According to r²SCAN, MnFe2Se4 in No. 12 has a density of states at the Fermi level of 0.11 per eV per atom.
At the HSE06+SOC level, electrons in Sr2SnTe3 in Immm shows a maximum PF/τ at room temperature of 22 ×10¹⁰ W/(m K² s), a maximum PF/τ at 600 K of 55 ×10¹⁰ W/(m K² s) and a maximum PF/τ at 900 K of 89 ×10¹⁰ W/(m K² s).
According to r²SCAN, Sc4GaN2S in No. 187 has a Ga-site Vzz of -18.0 ×10²¹ V/m², an EFG asymmetry parameter η at the Ga site of 0.00, a Ga quadrupolar coupling magnitude of 74.4 MHz, a highest NQR transition frequency for Ga of 37.2 MHz, a N-site Vzz of 0.16 ×10²¹ V/m² and an EFG asymmetry parameter η at the N site of 0.00.
At the r2SCAN+rVV10 with HSE06 band edges level, tellurium-site nitrogen in InSiTe in No. 166 (at the chemical potential limit most favorable to the defect) shows a charge-state 0 formation energy (EF at the VB maximum) of 3.45 eV and a charge-state -1 formation energy (EF at the VB maximum) of 3.48 eV.
At the r²SCAN level, CeNiGa6 in No. 123 shows a ρλ along the worst axis of 25.3 ×10⁻¹⁶ Ω m².
At the PBEsol level, Te3SeO8 in No. 5 (remark: doubtful) shows a conduction-band effective mass of 0.91 m_e.
At the r2SCAN+rVV10 level, the chalcopyrite-type ZnSnSb2(110)/SiC(110) [F-43m] interface shows an ideal work of separation of 1.75 J/m², a shortest interatomic distance across the interface of 2.07 angstrom and an interface dipole potential step ΔV of -0.27 eV.
At the PBEsol+SOC level, the (11-20) CoNi2Cu surface in No. 166 (4.9 Å thick) shows a near-Fermi-level density of states (DOS, window half-width ≈ 0.2 eV) of 1.193 states/eV per atom, a maximum local spin moment of 1.907 μ_B and a magnitude of the largest atomic orbital magnetic moment of 0.084 μ_B.
At the PBEsol level, Zr3In2Si in No. 123 shows an elastic modulus C33 of 170.3 GPa, an elastic modulus C44 of 68.78 GPa, a direction-averaged Drude plasma frequency of 4.318 eV, a basal-plane Drude plasma energy ħω_p of 5.069 eV, a bare c-axis plasma frequency ωp,c of 2.129 eV and a ρ × λ (directional average) of 14.95 10⁻¹⁶ Ω m².
At the r2SCAN+U shifted to the HSE06 gap level, Co2O(PO4) in No. 15 shows a refractive index n for 589 nm light polarised nearly normal to the b–c plane of 2.13, a refractive index along the b axis at 589 nm of 2.29 and a principal refractive index at 589 nm (axis inclined 4° to c) of 2.86.
According to r2SCAN+rVV10, Rb3K2NpS6 in C2/m has a valence-band separation Ev1 − Ev2 of 0.00 eV.
According to r²SCAN, the (0 1 5) TiPt2 surface in No. 71 has a WF of 4.84 eV.
At the r²SCAN level, AuSn2 in No. 58 (+1.5% biaxial strain parallel to (010)) (remark: doubtful) shows a strain energy Es of 3.376 meV atom⁻¹.
According to r²SCAN, Sc3TiN4 in No. 221 has a formation enthalpy of -2.10 eV/atom.
At the r2SCAN+rVV10 level, AuSnF6 in P-1 shows an elastic constant C24 of -5.8 GPa, an elastic constant C25 of 10.4 GPa, an elastic constant C26 of -2.6 GPa, an elastic constant C34 of 7.6 GPa, an elastic constant C35 of -7.1 GPa and an elastic constant C36 of -1.3 GPa.
At the r2SCAN+rVV10 level, Rb3HgNp3S8 in No. 12 shows a mean Rb Bader volume of 28.4 Å^3, a mean Hg Bader volume of 23.1 Å^3, a mean Np Bader volume of 19.9 Å^3 and a mean S Bader volume of 32.3 Å^3.